Q: What does HSE give for Au<sub>3</sub>Ag<sub>4</sub>In<sub>2</sub> in C2/m?
A: The conventional cell volume (18 atoms) is 331.8 Å³.